Simulation summary

r2SCAN run on CaCu2In2 (#12) finished: real relative permittivity (n² − k²) at 633 nm = -8.7, optical dielectric constant (imaginary part, 633 nm) = 11
r2SCAN run on TiTa2P (#63) finished: real relative permittivity (n² − k²) at 633 nm = 2.8, optical dielectric constant (imaginary part, 633 nm) = 23
r2SCAN run on MnNi3 (#47) finished: real relative permittivity (n² − k²) at 633 nm = -4.1, optical dielectric constant (imaginary part, 633 nm) = 24
r2SCAN run on Ca4AgCd3 (R-3m) finished: real relative permittivity (n² − k²) at 633 nm = -2.6, optical dielectric constant (imaginary part, 633 nm) = 3.7
r2SCAN run on Mg3Pd3Sn (#65) finished: real relative permittivity (n² − k²) at 633 nm = -10, optical dielectric constant (imaginary part, 633 nm) = 8.2
r2SCAN run on PdAgGa3 (#12) finished: real relative permittivity (n² − k²) at 633 nm = -15, optical dielectric constant (imaginary part, 633 nm) = 26
r2SCAN run on Sr3Pd2P4 (#12) finished: real relative permittivity (n² − k²) at 633 nm = 6.2, optical dielectric constant (imaginary part, 633 nm) = 8.5
r2SCAN run on TiVMoCo (#99) finished: real relative permittivity (n² − k²) at 633 nm = -3.7, optical dielectric constant (imaginary part, 633 nm) = 35